First-principles data

| Formula | Symmetry | Functional | Result |
|---|---|---|---|
| ScGaO$_3$ | No. 161 | PET-MAD-S 1.6 (machine-learned potential) | unit cell volume (hexagonal axes, 30 atoms) 319.5 Å³ |
| RuMo$_2$ | No. 139 | DFT (PBEsol) | unit cell volume (Z = 2) 88.75 Å³ |
| Zr$_2$TaNb$_5$S$_{12}$ | No. 1 | HSE06 hybrid DFT | unit cell volume (20 atoms) 424.4 Å³ |
| K$_2$PbI$_4$ | No. 12 | PBE0 | unit cell volume (14 atoms) 632.7 Å³ |
| Cr$_2$Pd$_9$In | No. 123 | r2SCAN meta-GGA | unit-cell volume (12 atoms) 181.8 Å³; volume per atom 15.15 Å³ |
| Na$_5$Al$_2$ | No. 166 | BEEF-vdW | volume of the conventional unit cell (hexagonal axes, 21 atoms) 567.9 Å³ |
| Pa$_2$Ru$_3$Ga | No. 166 | r2SCAN meta-GGA | unit cell volume (hexagonal axes, Z = 3) 314.8 Å³; volume per atom 17.49 Å³ |
| C6H12Cl2HgN4Te3 | P-1 | HSE06+D3 | unit cell volume (56 atoms) 803.2 Å³; volume per atom 14.34 Å³ |
| Zr$_3$Co$_8$Pt | No. 160 | r2SCAN meta-GGA | unit cell volume (hexagonal axes) 488.5 Å³; number of atoms in the cell 36 |
| Cs2WOBrCl4 | I4mm | PET-MAD-S 1.6 (machine-learned potential) | volume of the unit cell 559.8 Å³; number of formula units Z 2 |
| magnesium scandium selenide (MgSc$_2$Se$_4$) | No. 121 | r2SCAN meta-GGA | conventional cell volume 413.3 Å³; number of formula units Z 2 |
| trirutile zinc tantalate | - | r²SCANh | volume of the conventional unit cell 205.2 Å³; number of formula units Z 2 |